compound & symmetry & system & functional & result \\
\hline
orthorhombic CoK2O3 & Cmcm & - & r2SCAN+U & magnetic moment per atom 0.00 μ_B/atom \\
film of BaZrO3(110) on Ba2BiSbO6(11-20) & - & - & r2SCAN+rVV10 with HSE06 band edges & E_v(film) - E_v(substrate) -1.57 eV; E_c(film) - E_c(substrate) 0.408 eV \\
LaNi2Ag3 & P6/mmm & - & r²SCAN & plasma frequency ω_p 3.66 eV; rms Fermi velocity ⟨v_F²⟩^(1/2) 5.30 ×10⁵ m/s; ρ_0λ product 20.7 ×10⁻¹⁶ Ω m²; ω_p,min 3.35 eV; largest principal value of ω_p 4.23 eV; ρλ product along the best axis 16.2 ×10⁻¹⁶ Ω m² \\
hexagonal Ir3Ti5 & P63/mcm & neutral N interstitial defect (N_i), 32-atom cell & LDA & density of states within about 0.4 eV of the Fermi energy 1.053 states/eV per atom \\